{"compound": "NbMoB4", "space_group": "No. 191", "system": "superlattice, 1/1 stacking", "method": "PBEsol+DMFT", "electronic heat capacity coefficient γ [mJ/(mol K²)]": 6.384}
{"compound": "Fe3NiAs4", "space_group": "No. 6", "method": "r2SCAN meta-GGA", "energy above hull [meV/atom]": 32, "cohesive energy [eV/atom]": 3.90, "states at Fermi level [per eV per atom]": 0.23, "unenhanced Sommerfeld coefficient [mJ/(mol K²)]": 4.32, "density [g/cm³]": 7.77}
{"compound": "CoNiCu3Al5", "space_group": "No. 99", "method": "PBEsol+DMFT", "electronic heat capacity coefficient γ [mJ/(mol K²)]": 11.76}
{"compound": "Z-phase NbCrN", "method": "PBEsol+DMFT", "electronic heat capacity coefficient γ [mJ/(mol K²)]": 3.060}
{"compound": "La6Rh2Ir", "space_group": "No. 14", "method": "r2SCAN meta-GGA", "energy above hull [meV/atom]": 37, "cohesive energy [eV/atom]": 5.22, "states at Fermi level [per eV per atom]": 1.03, "unenhanced Sommerfeld coefficient [mJ/(mol K²)]": 21.78, "density [g/cm³]": 7.30, "formation energy with spin-orbit coupling [eV/atom]": -0.592}
{"compound": "Pd8Cu3Au8", "space_group": "No. 2", "method": "r2SCAN meta-GGA", "energy above hull [meV/atom]": 32, "cohesive energy [eV/atom]": 3.88, "states at Fermi level [per eV per atom]": 0.35, "unenhanced Sommerfeld coefficient [mJ/(mol K²)]": 15.8, "density [g/cm³]": 14.75, "formation energy with spin-orbit coupling [eV/atom]": -0.105}
{"compound": "A15 V3Si", "method": "PBEsol+DMFT", "electronic heat capacity coefficient γ [mJ/(mol K²)]": 25.024, "measured": "Sommerfeld coefficient 56 mJ/(mol K²) (A15, unirradiated, derived from upper critical field slope, Hc2 slope and resistivity)"}
{"compound": "Sr3Rh8B6", "space_group": "No. 69", "method": "r2SCAN meta-GGA", "energy above hull [meV/atom]": 0.0, "cohesive energy [eV/atom]": 5.69, "states at Fermi level [per eV per atom]": 0.27, "unenhanced Sommerfeld coefficient [mJ/(mol K²)]": 11.1, "density [g/cm³]": 8.05}
{"compound": "Ti2S3Te", "space_group": "Pm", "method": "PBEsol+DMFT", "electronic heat capacity coefficient γ [mJ/(mol K²)]": 4.392}
{"compound": "Cs6PbS4", "space_group": "No. 186", "method": "r2SCAN+rVV10", "isochoric heat capacity (50 K) [J/(mol K)]": 172, "isochoric heat capacity (100 K) [J/(mol K)]": 233, "isochoric heat capacity (200 K) [J/(mol K)]": 262, "isochoric heat capacity (298 K) [J/(mol K)]": 268, "isochoric heat capacity (600 K) [J/(mol K)]": 273, "isochoric heat capacity (1000 K) [J/(mol K)]": 274}
{"compound": "ScNi2P2", "space_group": "P-3m1", "method": "PBEsol+DMFT", "electronic heat capacity coefficient γ [mJ/(mol K²)]": 13.455}
{"compound": "Li2ScIrO6", "space_group": "No. 14", "method": "r2SCAN meta-GGA", "energy above hull [meV/atom]": 84, "cohesive energy [eV/atom]": 5.01, "states at Fermi level [per eV per atom]": 0.24, "unenhanced Sommerfeld coefficient [mJ/(mol K²)]": 5.7, "density [g/cm³]": 5.64, "formation energy with spin-orbit coupling [eV/atom]": -1.884}
{"compound": "Zr3Ni8Ga", "space_group": "No. 160", "method": "r2SCAN meta-GGA", "energy above hull [meV/atom]": 65, "cohesive energy [eV/atom]": 5.19, "states at Fermi level [per eV per atom]": 0.66, "unenhanced Sommerfeld coefficient [mJ/(mol K²)]": 18.6, "density [g/cm³]": 8.47}
{"compound": "PdNi5Te6Se2", "space_group": "No. 160", "system": "pressure: 1 GPa", "method": "PBEsol+DMFT", "electronic heat capacity coefficient γ [mJ/(mol K²)]": 29.83}
{"compound": "TiNbPtAl3", "space_group": "No. 38", "method": "PBEsol+DMFT", "electronic heat capacity coefficient γ [mJ/(mol K²)]": 8.646}
{"compound": "Pd4Pt5In4", "space_group": "No. 87", "method": "r2SCAN meta-GGA", "energy above hull [meV/atom]": 48, "cohesive energy [eV/atom]": 4.66, "states at Fermi level [per eV per atom]": 0.38, "unenhanced Sommerfeld coefficient [mJ/(mol K²)]": 11.6, "density [g/cm³]": 14.38, "formation energy with spin-orbit coupling [eV/atom]": -0.447}